DFT results

Within r²SCAN, tetragonal Zr-V compound ZrV<sub>3</sub> (P4/nmm) is found to have an elastic modulus C<sub>33</sub> of 197.3 GPa, an elastic modulus C<sub>44</sub> of 4.80 GPa, a Poisson's ratio ν<sub>H</sub> in the Hill approximation of 0.429, a v<sub>L</sub> (polycrystal) of 5.035 km/s, a polycrystalline transverse sound velocity of 1.780 km/s and a θ<sub>D</sub>^el of 239.5 K.
Within r2SCAN+rVV10, the Ti-terminated PbTiO<sub>3</sub>(100) (tetragonal perovskite type)/Rh(111) interface is found to have a separation between the metal and substrate slabs of 2.02 Å.
Within r2SCAN+rVV10, monoclinic Ba-Pd-Bi compound BaPd<sub>2</sub>Bi<sub>2</sub> (0 1 0) (P2<sub>1</sub>/m) (terminated by BaPd<sub>2</sub>Bi<sub>2</sub> over BaPd<sub>2</sub>Bi<sub>2</sub>) is found to have a direction-averaged surface stress (tensile positive) of 1.6 N/m.
monoclinic barium iron nitride BaFeN<sub>3</sub> (C2/m) was studied in r²SCAN, where its B<sub>0</sub> equals 46 GPa.